r2SCAN+rVV10 gives cubic SrZrO3(100) grown on tetragonal TeO2(101) an ideal work of separation of 1.28 J/m², a shortest interfacial contact distance of 2.00 Å and a potential step due to the interface dipole of -0.644 eV.
r²SCAN gives Pr3SbO7 (space group Cmcm, #63) a theoretical density of 6.73 g/cm3 and a decomposition energy (negative if stable) of -69 meV atom⁻¹.
PBEsol predicts that NiCo5 (space group P2/m) has a longitudinal sound speed in the polycrystalline material of 6.471 km/s, a polycrystalline shear wave velocity of 3.484 km/s and a Debye temperature (elastic) of 530.5 K.
HSE06 gives an O self-interstitial in 3R-RhCuO2 an ε(+/0) − Ev of 0.78 eV, a donor ionization energy (+/0) of 1.48 eV, an acceptor ionization energy (0/−) of 1.95 eV and an Ec − ε(0/−) of 0.30 eV.
r²SCAN predicts that Al3Rh2MnTi3 (space group P-62m, #189) has a formation energy per atom of -0.65 eV atom⁻¹.
r²SCAN predicts that RuScH (space group Pmma, #51) has a cell volume per atom of 11.9 Å³/atom.
r²SCAN gives Al3IrNi2Zr3 (space group P-62m, #189) a density of states at the Fermi level of 0.65 per eV per atom.
r²SCAN predicts that the MnAgS2 (001) surface (space group C2/m, #12) (S termination above Mn) has a work function Φ of 6.11 eV.
DD-RSH-CAM gives the Mo interstitial in zinc blende cadmium(II) sulfide (remark: further charges may be stable) an ε(2+/+) − Ev of 1.77 eV and an Ec − ε(2+/+) of 0.91 eV.
r²SCAN gives ZnPd5Sr4P6 (space group Immm, #71) an unscreened free-electron (Drude) plasma energy of 2.96 eV, a lowest of the three principal unscreened plasma energies of 2.30 eV, a position of the lowest plasmon resonance of 14.88 eV, a percentage of solar radiation absorbed by an opaque slab of 56 %, a visible transmittance T_vis at a film thickness of 10 nm of 40 % and a spectral width of the hyperbolic regime of 0.00 eV.
r2SCAN with spin–orbit coupling gives conduction electrons in WYB4 (space group Pbam, #55) (remark: The undoped crystal's own electrons and holes change the coefficient by 10 μV/K or more up to 10¹⁸ per cm³ at 300 K, up to 10¹⁹ at 600 K and up to 10²⁰ at 900 K, and the second set's often at heavier doping and lower temperature too. Those values hang on the gap, and on giving electrons and holes the same relaxation time. r2SCAN usually makes a gap too narrow. HSE06 gives these bands a gap of 0.44 eV) a max. power factor/τ (T = 300 K) of 26 ×10¹⁰ W/(m K² s), a max. power factor/τ (T = 600 K) of 58 ×10¹⁰ W/(m K² s) and a max. power factor/τ (T = 900 K) of 78 ×10¹⁰ W/(m K² s).
r²SCAN gives Al4Ni2ScY (space group Amm2, #38) an aluminum 3p occupation number per atom of 2.4 and a centre of gravity of the occupied Al 3p states with respect to the Fermi energy of -2.93 eV.
r2SCAN+rVV10 gives Ba2MgAu (space group R3m) (remark: metallic, and in good metals electrons carry most of the heat) a Pugh ratio (K/G) of 3.71, a compressional wave velocity of 2.07 km/s, a transverse elastic wave velocity vt of 0.92 km/s, a vm of 1.04 km/s, a Debye characteristic temperature of 90 K and a glass limit of κ_lat of 0.18 W m-1 K-1.
r²SCAN predicts that AlIn2Mg5 (space group I4/mmm, #139) has a real part of the dielectric constant at a wavelength of 633 nm of -36 and a dielectric loss factor ε″ at 633 nm wavelength of 21.
HSE06 predicts that C2I2F4 (space group P21/c, #14) has a theoretical band gap of 4.04 eV.
BEEF-vdW gives lakargiite (calcium zirconium oxide) a formation energy per atom of -3.35 eV atom⁻¹. Experimentally, it has a formation enthalpy of -1766.9 kJ/mol (perovskite, 298.15 K).
MACE-MPA-0 (machine-learned potential) predicts that ZrYN2 (space group P4/mmm, #123) has an elastic stiffness constant C44 of 122.6 GPa, a polycrystalline Poisson's ratio ν (Hill average) of 0.234, a longitudinal sound speed in the polycrystalline material of 7.673 km/s, a polycrystalline shear wave velocity of 4.521 km/s and a Debye temperature (elastic) of 629.1 K.
HSE06 gives Cd2AgBaF8 (space group P-1, #2) a maximum absolute site-projected moment within Ag spheres of 0.61 μB.
HSE06 predicts that Pb substituting for Sr in α-SrCN2 (space group Pnma) (1 in 8) has a theoretical widest DOS gap near the Fermi level EF of 4.114 eV and a theoretical energy gap between occupied and unoccupied states of 4.114 eV.
r²SCAN predicts that TaRhSr2O6 (space group Fm-3m, #225) has a rhodium 4d occupation number per atom of 7.2, a band center ε_4d − E_VBM of occupied Rh states of -2.77 eV, a tantalum 5d occupation number per atom of 2.5, a band center ε_5d − E_VBM of occupied Ta states of -5.33 eV, an oxygen 2p occupation number per atom of 5.1 and a band center ε_2p − E_VBM of occupied O states of -3.97 eV.
r2SCAN+rVV10 gives C12H15N5O5 (space group P-1, #2) a mean net atomic charge of C from Bader analysis of 0.52 e, a mean net atomic charge of H from Bader analysis of 0.16 e, a mean net atomic charge of O from Bader analysis of -0.95 e and a mean net atomic charge of N from Bader analysis of -0.79 e.
revPBE+D3 gives Sn2LiAs2 (space group R-3m, #166) a unit-cell parameter a of 3.963 Å and a c-axis length of 24.105 Å.
r2SCAN+rVV10 predicts that Y4PTe2S (space group P2/m) has a shear modulus μ of 50.0 GPa, an E of 124 GPa, a Poisson ratio of 0.24, a theoretical density of 5.55 g/cm3, an incompressibility K of 79.4 GPa and a universal elastic anisotropy index of 0.94.
r2SCAN+U shifted to the HSE06 gap gives TlFe(SO4)2 (space group R-3) a direct absorption edge (α = 1 μm⁻¹) of 3.25 eV, a theoretical onset energy in excess of the band gap Eg of 0.04 eV, a direct absorption edge (α = 10 μm⁻¹) of 3.68 eV, a direct absorption coefficient at 589 nm of 0.00 per μm and an ideal PCE at 0.5 μm absorber thickness (direct transitions only) of 2.5 %.